Calculated properties

Task: estimate the DFT (r2SCAN) result for SnPbSi2Ge4 in Pm.
Answer: unit-cell volume (Z = 1) 204.3 Å³

Task: estimate the DFT-PBEsol result for BiInO2 in R-3m.
Answer: unit-cell volume (hexagonal axes) 200.0 Å³ and number of formula units Z 3

Task: estimate the DFT-PBEsol result for Cu4PtU in F-43m.
Answer: unit-cell volume 332.7 Å³ and number of formula units Z 4

Q: What does r2SCAN+rVV10 give for Pu3Br7F in Cm?
A: The unit-cell volume is 754.2 Å³ and the number of formula units Z is 2.